Simulation summary

| Crystal | Symmetry | Theory | Remark | Result |
|---|---|---|---|---|
| NaNbS₂ | No. 194 | r2SCAN + spin-orbit coupling | The undoped crystal's own electrons and holes change the coefficient by 10 μV/K or more up to 10¹⁹ per cm³ at 900 K, and the second set's often at heavier doping and lower temperature too. Those values hang on the gap, and on giving electrons and holes the same relaxation time. r2SCAN usually makes a gap too narrow. HSE06 gives these bands a gap of 1.12 eV | undoped electrical conductivity over relaxation time along the a axis at 600 K 0.0031 ×10¹⁸ per Ω m s; undoped electrical conductivity over relaxation time along the a axis at 900 K 0.076 ×10¹⁸ per Ω m s; undoped electrical conductivity over relaxation time along the c axis at 600 K 0.0048 ×10¹⁸ per Ω m s; undoped electrical conductivity over relaxation time along the c axis at 900 K 0.10 ×10¹⁸ per Ω m s |
| arsenopyrite-type rhodium diantimonide | - | HSE06 + spin-orbit coupling | - | undoped electrical conductivity over relaxation time at 300 K 0.12 ×10¹⁸ per Ω m s; undoped electrical conductivity over relaxation time at 600 K 1.6 ×10¹⁸ per Ω m s; undoped electrical conductivity over relaxation time at 900 K 5.6 ×10¹⁸ per Ω m s |
| TlScSe₂ | No. 166 | HSE06 + spin-orbit coupling | - | undoped electrical conductivity over relaxation time along the a axis at 600 K 0.00084 ×10¹⁸ per Ω m s; undoped electrical conductivity over relaxation time along the a axis at 900 K 0.027 ×10¹⁸ per Ω m s; undoped electrical conductivity over relaxation time along the c axis at 600 K 0.0023 ×10¹⁸ per Ω m s; undoped electrical conductivity over relaxation time along the c axis at 900 K 0.068 ×10¹⁸ per Ω m s |
| C10H8AgN3O2 | P2/c | r2SCAN + spin-orbit coupling | The undoped crystal's own electrons and holes change the coefficient by 10 μV/K or more up to 10¹⁹ per cm³ at 900 K, and the second set's often at heavier doping and lower temperature too. Those values hang on the gap, and on giving electrons and holes the same relaxation time. r2SCAN usually makes a gap too narrow. HSE06 gives these bands a gap of 2.16 eV | undoped electrical conductivity over relaxation time at 600 K 0.00048 ×10¹⁸ per Ω m s; undoped electrical conductivity over relaxation time at 900 K 0.021 ×10¹⁸ per Ω m s |
| Ba5PtSe4 | I4/mmm | r2SCAN + spin-orbit coupling | The undoped crystal's own electrons and holes change the coefficient by 10 μV/K or more up to 10¹⁸ per cm³ at 900 K, and the second set's often at heavier doping and lower temperature too. Those values hang on the gap, and on giving electrons and holes the same relaxation time. r2SCAN usually makes a gap too narrow | undoped electrical conductivity over relaxation time along the a axis at 900 K 0.0042 ×10¹⁸ per Ω m s |
| Y3WB7 | Cmcm | r2SCAN + spin-orbit coupling | The undoped crystal's own electrons and holes change the coefficient by 10 μV/K or more up to 10²¹ per cm³ at 300 K, up to 10²¹ at 600 K and up to 10²¹ at 900 K, and the second set's often at heavier doping and lower temperature too. Those values, of which some even have their sign reversed, hang on the overlap, and on giving electrons and holes the same relaxation time. r2SCAN can close a real gap. HSE06 gives these bands no gap | undoped electrical conductivity over relaxation time along the a axis at 300 K 57 ×10¹⁸ per Ω m s; undoped electrical conductivity over relaxation time along the a axis at 600 K 72 ×10¹⁸ per Ω m s; undoped electrical conductivity over relaxation time along the a axis at 900 K 89 ×10¹⁸ per Ω m s; intrinsic electrical conductivity in the b direction divided by the relaxation time at 300 K 37 ×10¹⁸ per Ω m s; intrinsic electrical conductivity in the b direction divided by the relaxation time at 600 K 41 ×10¹⁸ per Ω m s; intrinsic electrical conductivity in the b direction divided by the relaxation time at 900 K 45 ×10¹⁸ per Ω m s |
| CuAuAl2Te4 | I-4 | HSE06 + spin-orbit coupling | - | undoped electrical conductivity over relaxation time along the a axis at 900 K 0.00017 ×10¹⁸ per Ω m s; undoped electrical conductivity over relaxation time along the c axis at 900 K 0.00016 ×10¹⁸ per Ω m s |
| SrCaZnP₂ | No. 36 | HSE06 + spin-orbit coupling | - | undoped electrical conductivity over relaxation time at 600 K 0.00040 ×10¹⁸ per Ω m s; undoped electrical conductivity over relaxation time at 900 K 0.016 ×10¹⁸ per Ω m s |
| InAsSe₃ | No. 36 | r2SCAN + spin-orbit coupling | The undoped crystal's own electrons and holes change the coefficient by 10 μV/K or more up to 10¹⁸ per cm³ at 900 K, and the second set's often at heavier doping and lower temperature too. Those values hang on the gap, and on giving electrons and holes the same relaxation time. r2SCAN usually makes a gap too narrow. HSE06 gives these bands a gap of 1.12 eV | undoped electrical conductivity over relaxation time along the a axis at 600 K 0.0020 ×10¹⁸ per Ω m s; undoped electrical conductivity over relaxation time along the a axis at 900 K 0.082 ×10¹⁸ per Ω m s; intrinsic electrical conductivity in the b direction divided by the relaxation time at 600 K 0.00053 ×10¹⁸ per Ω m s; intrinsic electrical conductivity in the b direction divided by the relaxation time at 900 K 0.016 ×10¹⁸ per Ω m s; undoped electrical conductivity over relaxation time along the c axis at 600 K 0.00057 ×10¹⁸ per Ω m s; undoped electrical conductivity over relaxation time along the c axis at 900 K 0.021 ×10¹⁸ per Ω m s |
| Fe₃Al₂Si₄ | No. 63 | r2SCAN + spin-orbit coupling | The undoped crystal's own electrons and holes change the coefficient by 10 μV/K or more up to 10²¹ per cm³ at 300 K, up to 10²¹ at 600 K and up to 10²¹ at 900 K, and the second set's often at heavier doping and lower temperature too. Those values hang on the overlap, and on giving electrons and holes the same relaxation time | undoped electrical conductivity over relaxation time at 300 K 210 ×10¹⁸ per Ω m s; undoped electrical conductivity over relaxation time at 600 K 210 ×10¹⁸ per Ω m s; undoped electrical conductivity over relaxation time at 900 K 210 ×10¹⁸ per Ω m s |
| tetragonal tin monoxide | - | HSE06 + spin-orbit coupling | - | undoped electrical conductivity over relaxation time at 300 K 0.017 ×10¹⁸ per Ω m s; undoped electrical conductivity over relaxation time at 600 K 0.55 ×10¹⁸ per Ω m s; undoped electrical conductivity over relaxation time at 900 K 2.1 ×10¹⁸ per Ω m s |
| ZrS2 | P63mc | r2SCAN + spin-orbit coupling | The undoped crystal's own electrons and holes change the coefficient by 10 μV/K or more up to 10¹⁸ per cm³ at 900 K, and the second set's often at heavier doping and lower temperature too. Those values hang on the gap, and on giving electrons and holes the same relaxation time. r2SCAN usually makes a gap too narrow. HSE06 gives these bands a gap of 1.77 eV | undoped electrical conductivity over relaxation time at 600 K 9.4e-05 ×10¹⁸ per Ω m s; undoped electrical conductivity over relaxation time at 900 K 0.010 ×10¹⁸ per Ω m s |
| ZrSe₂S | No. 11 | HSE06 + spin-orbit coupling | - | undoped electrical conductivity over relaxation time at 600 K 0.00012 ×10¹⁸ per Ω m s; undoped electrical conductivity over relaxation time at 900 K 0.012 ×10¹⁸ per Ω m s |
| Ti3Ni4Sb4 | I-42m | HSE06 + spin-orbit coupling | - | undoped electrical conductivity over relaxation time at 600 K 0.0042 ×10¹⁸ per Ω m s; undoped electrical conductivity over relaxation time at 900 K 0.11 ×10¹⁸ per Ω m s |
| ordered Hg₀.₅Zn₀.₅S | No. 8 | HSE06 + spin-orbit coupling | - | σ/τ in the direction of maximum conductivity at zero doping and T = 900 K 0.00044 ×10¹⁸ per Ω m s; undoped conductivity-to-relaxation-time ratio in the second most conductive principal direction at 900 K 0.00041 ×10¹⁸ per Ω m s; undoped electrical conductivity normalised by relaxation time τ (third principal axis, 900 K) 0.00037 ×10¹⁸ per Ω m s |
| CrB-type niobium monoboride | - | HSE06 + spin-orbit coupling | - | undoped electrical conductivity over relaxation time along the a axis at 300 K 370 ×10¹⁸ per Ω m s; undoped electrical conductivity over relaxation time along the a axis at 600 K 370 ×10¹⁸ per Ω m s; undoped electrical conductivity over relaxation time along the a axis at 900 K 370 ×10¹⁸ per Ω m s; intrinsic electrical conductivity in the b direction divided by the relaxation time at 300 K 560 ×10¹⁸ per Ω m s; intrinsic electrical conductivity in the b direction divided by the relaxation time at 600 K 560 ×10¹⁸ per Ω m s; intrinsic electrical conductivity in the b direction divided by the relaxation time at 900 K 560 ×10¹⁸ per Ω m s |
| NaMgAs | No. 129 | HSE06 + spin-orbit coupling | - | undoped electrical conductivity over relaxation time along the a axis at 900 K 0.00022 ×10¹⁸ per Ω m s; undoped electrical conductivity over relaxation time along the c axis at 900 K 0.00010 ×10¹⁸ per Ω m s |
| Cu2ZnGeTe4 | I-42m | r2SCAN + spin-orbit coupling | The undoped crystal's own electrons and holes change the coefficient by 10 μV/K or more up to 10²⁰ per cm³ at 300 K, up to 10²⁰ at 600 K and up to 10²⁰ at 900 K, and the second set's often at heavier doping and lower temperature too. Those values, of which some even have their sign reversed, hang on the overlap, and on giving electrons and holes the same relaxation time. r2SCAN can close a real gap. HSE06 gives these bands a gap of 0.22 eV | undoped electrical conductivity over relaxation time at 300 K 10 ×10¹⁸ per Ω m s; undoped electrical conductivity over relaxation time at 600 K 12 ×10¹⁸ per Ω m s; undoped electrical conductivity over relaxation time at 900 K 15 ×10¹⁸ per Ω m s |
| Al₂SiO | No. 122 | r2SCAN + spin-orbit coupling | The undoped crystal's own electrons and holes change the coefficient by 10 μV/K or more up to 10²⁰ per cm³ at 300 K, up to 10²¹ at 600 K and up to 10²¹ at 900 K, and the second set's often at heavier doping and lower temperature too. Those values hang on the overlap, and on giving electrons and holes the same relaxation time. r2SCAN can close a real gap. HSE06 gives these bands no gap | undoped electrical conductivity over relaxation time at 300 K 31 ×10¹⁸ per Ω m s; undoped electrical conductivity over relaxation time at 600 K 33 ×10¹⁸ per Ω m s; undoped electrical conductivity over relaxation time at 900 K 37 ×10¹⁸ per Ω m s |
| ZnIn2Te2S2 | P1 | r2SCAN + spin-orbit coupling | - | σ/τ in the direction of maximum conductivity at zero doping and T = 900 K 0.0018 ×10¹⁸ per Ω m s; undoped conductivity-to-relaxation-time ratio in the second most conductive principal direction at 900 K 0.0010 ×10¹⁸ per Ω m s; undoped electrical conductivity normalised by relaxation time τ (third principal axis, 900 K) 0.00078 ×10¹⁸ per Ω m s |
| AgPS | No. 62 | HSE06 + spin-orbit coupling | - | undoped electrical conductivity over relaxation time along the a axis at 600 K 0.00037 ×10¹⁸ per Ω m s; undoped electrical conductivity over relaxation time along the a axis at 900 K 0.010 ×10¹⁸ per Ω m s; intrinsic electrical conductivity in the b direction divided by the relaxation time at 600 K 0.0050 ×10¹⁸ per Ω m s; intrinsic electrical conductivity in the b direction divided by the relaxation time at 900 K 0.15 ×10¹⁸ per Ω m s; undoped electrical conductivity over relaxation time along the c axis at 600 K 0.00055 ×10¹⁸ per Ω m s; undoped electrical conductivity over relaxation time along the c axis at 900 K 0.015 ×10¹⁸ per Ω m s |
| zirconium pentatelluride | No. 8 | r2SCAN + spin-orbit coupling | The undoped crystal's own electrons and holes change the coefficient by 10 μV/K or more up to 10¹⁸ per cm³ at 300 K, up to 10¹⁹ at 600 K and up to 10²⁰ at 900 K, and the second set's often at heavier doping and lower temperature too. Those values hang on the gap, and on giving electrons and holes the same relaxation time. r2SCAN usually makes a gap too narrow. HSE06 gives these bands a gap of 0.29 eV | undoped electrical conductivity over relaxation time at 300 K 0.040 ×10¹⁸ per Ω m s; undoped electrical conductivity over relaxation time at 600 K 0.94 ×10¹⁸ per Ω m s; undoped electrical conductivity over relaxation time at 900 K 3.5 ×10¹⁸ per Ω m s |
| BaMg₂Sb₂ | No. 164 | HSE06 + spin-orbit coupling | - | undoped electrical conductivity over relaxation time at 600 K 0.00011 ×10¹⁸ per Ω m s; undoped electrical conductivity over relaxation time at 900 K 0.0088 ×10¹⁸ per Ω m s |
| Sc₂O₂Se | No. 194 | r2SCAN + spin-orbit coupling | - | undoped electrical conductivity over relaxation time at 900 K 0.0017 ×10¹⁸ per Ω m s |